Simulation summary

| formula | symmetry | case | functional | adsorption energy of CO by a learned potential, on a structure that it relaxed and DFT didn't [eV] |
|---|---|---|---|---|
| zirconium indium antimonide (Zr₁₀In₃Sb₃) | #42 | (111) surface | learned potential, on a structure that it relaxed and DFT didn't | -3.62 |